Simulation summary

SnCd3STe3 (P3m1) | SevenNet-l3i5 (machine-learned potential) | atomic volume 36 A^3/atom
monoclinic NaSrNbVO6 (P21) | r²SCAN | atomic volume 12 A^3/atom